Calculated properties

[GGA-PBEsol] Rb2NaLiTe2 in P-4m2, V_Te[0], vs. pure elements, 24 atoms/cell: energy of formation = 3.58 eV
[SevenNet-l3i5 (machine-learned potential)] Ta3NbW2Ru2 in Pmm2, neutral Ta vacancy (site 2 of 3), 32-atom cell, from the pure elements: energy of formation = 2.64 eV
[AM05] La4Ni3Sb8 in Fmm2, V_Sb[0] (site 2 of 3), vs. pure elements, 30 atoms/cell (remark: doubtful: it includes the strain energy of another functional's geometry): energy of formation = 1.44 eV
[r2SCAN+rVV10] CsRbK2Cl4 in P2/m, neutral Cl interstitial, 32-atom cell, from the pure elements (remark: doubtful: it includes the strain energy of another functional's geometry): energy of formation = 0.73 eV
[GGA-PBEsol] SrPuO4 in R-3m, Pu_Sr[0], vs. pure elements, 24 atoms/cell: energy of formation = -2.96 eV
[HSE] La3Ga3Ge in Imm2, V_Ga[0] (next to 2 Ga), vs. pure elements, 35 atoms/cell (remark: doubtful: it includes the strain energy of another functional's geometry): energy of formation = 2.45 eV
[r2SCAN+rVV10] Ca2HgN2 in I4/mmm, V_N[0], N-rich limit: energy of formation = 0.32 eV
[GGA-PBEsol] InGa5N4As2 in Cm, V_N[0] (site 2 of 4), vs. pure elements, 36 atoms/cell: energy of formation = 1.88 eV
[r²SCAN] Ti8ON7 in Fm-3m, V_Ti[0], Wyckoff position 24e at (0.26, 0, 0), Ti-rich limit: energy of formation = 2.35 eV
[revTPSS] In2Al2PAs3 in P3m1, P_In[0] (site 2 of 2), vs. pure elements, 32 atoms/cell (remark: doubtful: it includes the strain energy of another functional's geometry): energy of formation = 1.77 eV
[SOGGA] VMn2Zn in P4/mmm, neutral V-on-Zn antisite, 32-atom cell, from the pure elements (remark: doubtful: it includes the strain energy of another functional's geometry): energy of formation = -0.03 eV
[r²SCAN] Sr2SbSnAs in P-1, Sr_Sb[0], vs. pure elements, 30 atoms/cell: energy of formation = 1.28 eV
[r²SCAN] W3VS5Se3 in P3m1, Vac_Se[0] (site 3 of 3), vs. pure elements, 36 atoms/cell (remark: doubtful: it includes the strain energy of another functional's geometry): energy of formation = 2.53 eV
[GGA-PBEsol] Ca2Pt4SnSi3 in P-4m2, V_Ca[0], vs. pure elements, 30 atoms/cell: energy of formation = 3.61 eV
[r²SCAN] ZnMoO4 in P-1, neutral Mo vacancy, site 2i at 0.49 0.01 0.24, Mo-rich: energy of formation = 11.22 eV
[r2SCAN+rVV10] Sc4BiSb3 in I4/mmm, V_Sc[0], 4c site (0, 0.5, 0), under Sc-rich conditions: energy of formation = 3.80 eV
[r2SCAN+rVV10] stannite Cu2CdSiTe4 in I-42m, V_Cu[0], Cu-rich limit: energy of formation = 0.08 eV
[r2SCAN+SOC] Nb13Au3 in Amm2, Au_Nb[0] (site 2 of 7), niobium-rich, 32 atoms/cell (remark: doubtful: it includes the strain energy of another functional's geometry): energy of formation = 0.36 eV
[PBEsol+D3] SnSSe in P3m1, S_Sn[0] (site 3 of 4), vs. pure elements, 36 atoms/cell (remark: doubtful: it includes the strain energy of another functional's geometry): energy of formation = 1.62 eV
[r²SCAN] EuHgSnS4 in Ama2, Sn_Hg[0], vs. pure elements, 28 atoms/cell: energy of formation = 0.00 eV
[r2SCAN+rVV10] Bi8Te9 in R-3m, neutral Te vacancy, site 6c at 0 0 0.06, Te-rich: energy of formation = 1.81 eV
[r²SCAN] CsAlF4 in P-62m, neutral F vacancy, site 6k at 0.16 0.74 0.5, F-rich: energy of formation = 6.93 eV
[r²SCAN] SrAu3Al2 in Pnma, V_Al[0], Al-rich limit (remark: ends as Au on Al's site beside a vacancy of Au): energy of formation = 1.69 eV
[r²SCAN] ScPt2In2 in Pmmn, neutral Sc vacancy, Sc-rich: energy of formation = 3.56 eV